Compound  Symmetry  Case  Theory  Lowest zone-centre optic mode frequency (negative when imaginary) [cm-1]
NaN3  R-3m  -  LDA  140.8
OsRuAs4  P2/m  -1.5% uniaxial strain along [001]  PET-MAD-S 1.6 (machine-learned potential)  129.5
TiAgAl2  No. 119  -  r2SCAN  156.6
Ti2RuAl  No. 123  -  PBEsol  172.2